BaCaHgBi2 [Cmc21] by r²SCAN+rVV10 -> volume-specific absorption cross-section σ_abs/V of a small sphere in H₂O (400–700 nm) 11 μm²/μm³, volume-specific absorption cross-section σ_abs/V of a small sphere in H₂O (700–1350 nm) 1.7 μm²/μm³
Rh-Zn compound RhZn2 [Fddd, #70] by r²SCAN -> Im ε_inter at ħω = 0.5 eV 34, Im ε_inter at ħω = 0.75 eV 25, Im ε_inter at ħω = 1 eV 22, Im ε_inter at ħω = 1.25 eV 20, Im ε_inter at ħω = 1.5 eV 17, Im ε_inter at ħω = 2 eV 21
ZnWN2 (zinc tungsten nitride) [P63/mmc, #194], missing Zn atom, equilibrated with the crystal's decomposition phases by r²SCAN with HSE06 band edges (remark: Its formation energy is below zero at every Fermi level, so either the crystal takes up this defect in bulk, or a competing phase that would limit it isn't listed) -> E_f(q = 0, E_F = E_VBM) -0.49 eV, E_f(q = -1, E_F = E_VBM) -0.48 eV, E_f(q = -2, E_F = E_VBM) -0.43 eV
MgIrPtB (magnesium iridium platinum boride) [Amm2, #38], 193Ir Mössbauer spectrum by r²SCAN -> δ(Ir) relative to metallic Ir -0.14 mm/s